Within DFT (PBEsol), Sn2GeSi in C2/m is found to have a conventional cell volume (16 atoms) of 444.0 Å³ and a volume per atom of 27.75 Å³. Pd$_2$Hf$_3$Si$_4$ in C2/m was studied in DFT (PBEsol), where its conventional cell volume (18 atoms) equals 287.2 Å³. NbO$_2$Br$_2$ in P$\bar{1}$ was studied in r²SCAN+D4, where its conventional cell volume (Z = 2) equals 205.9 Å³. Ca$_3$YPd$_8$ in R3m was studied in DFT (r2SCAN), where its conventional cell volume (hexagonal axes) equals 675.7 Å³ and its number of atoms in the cell equals 36. Within DFT (PBE), Zn2SeTe in P-4m2 is found to have a conventional cell volume of 105.8 Å³, a number of formula units Z of 1 and a volume per atom of 26.44 Å³. GdCuCr4S8 in F-43m was studied in DFT (r2SCAN), where its conventional cell volume equals 1077 Å³, its number of atoms in the cell equals 56 and its volume per atom equals 19.24 Å³. SrPbTi$_2$O$_6$ in P4/mmm was studied in PW91, where its conventional cell volume (Z = 1) equals 123.7 Å³. B2 MgLi in Pm$\bar{3}$m was studied in WC, where its conventional cell volume (2 atoms) equals 40.13 Å³. Within DFT (PBEsol), SiPt in Pm$\bar{3}$m is found to have a conventional cell volume of 28.26 Å³, a number of formula units Z of 1 and a volume per atom of 14.13 Å³. Within PET-MAD-S 1.6 (machine-learned potential), V$_3$Mo$_3$Si$_2$ in R32 is found to have a conventional cell volume (hexagonal axes, 24 atoms) of 326.0 Å³. Within PBE+D3(BJ), TeSe$_3$ in P3$_1$21 is found to have a conventional cell volume (Z = 3) of 317.9 Å³. Within DFT (PBE), alpha-Sn in Fd-3m is found to have a conventional cell volume (8 atoms) of 295.1 Å³ and a volume per atom of 36.89 Å³. Within DFT (PBE), Ge is found to have a conventional cell volume (8 atoms) of 191.8 Å³. Ag$_3$GaI$_4$ in Pm$\bar{3}$m was studied in r²SCAN+rVV10, where its conventional cell volume equals 232.2 Å³ and its number of atoms in the cell equals 8. Within BEEF-vdW, Sc3Co4Pd2In2Sn in Immm is found to have a conventional cell volume of 392.4 Å³ and a number of atoms in the cell of 24. Au$_3$Si in Pm$\bar{3}$m was studied in hybrid DFT (HSE06), where its conventional cell volume equals 68.05 Å³, its number of atoms in the cell equals 4 and its volume per atom equals 17.01 Å³.